First-principles data

SnPt<sub>2</sub>O<sub>6</sub> (C2/m, No. 12) | r2SCAN+rVV10 | layer ionisation energy: 7.35 eV | layer electron affinity: 5.18 eV | layer thickness between outermost nuclei: 1.98 Å | layer spacing in the crystal: 4.21 Å | shortest contact between layers: 2.86 Å
ordered RuSe<sub>0.5</sub>S<sub>1.5</sub> (P2<sub>1</sub>, No. 4) | r2SCAN meta-GGA (remark: signs depend on the cell's orientation) | electrons' part of the Pockels coefficient (r32): -0.13 pm/V | electrons' part of the Pockels coefficient (r12): -0.09 pm/V | electrons' part of the Pockels coefficient (r43): -0.13 pm/V | electrons' part of the Pockels coefficient (r61): -0.10 pm/V | electrons' part of the Pockels coefficient (r52): 0.08 pm/V | electrons' part of the Pockels coefficient (r41): 0.08 pm/V
HfZr2N (C2221), (110) surface | r2SCAN meta-GGA | surface energy: 2.1 J/m²
SrBa<sub>2</sub>O<sub>3</sub> (Immm, No. 71), potassium replacing barium, in the growth environment that most promotes this defect | r2SCAN with HSE06 band edges (remark: further charges may be stable) | formation energy with Fermi level at valence band top (charge -1): 1.03 eV
C<sub>7</sub>H<sub>5</sub>I<sub>2</sub>O<sub>2</sub>Re (C2/m, No. 12) | r2SCAN+rVV10 | mean Bader basin volume (Re): 15.1 Å³ | mean Bader basin volume (H): 6.2 Å³ | mean Bader basin volume (C): 10.3 Å³ | mean Bader basin volume (O): 20.7 Å³ | mean Bader basin volume (I): 47.2 Å³
Ga<sub>2</sub>Pt<sub>9</sub>Sc (P4/mmm, No. 123) | r2SCAN meta-GGA | mean Bader charge (Sc): 1.72 e | mean Bader charge (Pt): -0.41 e | mean Bader charge (Ga): 0.98 e
LaKSiTe<sub>4</sub> (P2<sub>1</sub>, No. 4) | r2SCAN+rVV10 | mean electron effective mass: 1.10 electron masses
Zn<sub>5</sub>Cu<sub>6</sub>V (Cmmm, No. 65) | r2SCAN meta-GGA | nearest neighbours (Cu–Zn): 2.51 Å | nearest neighbours (V–Cu): 2.56 Å